Computed values

According to r2SCAN, InB3P3As [Cm] (at 4 GPa) has a longest B bond length in the first coordination shell of 2.235 Å and a ΔV/V of -3.294 %.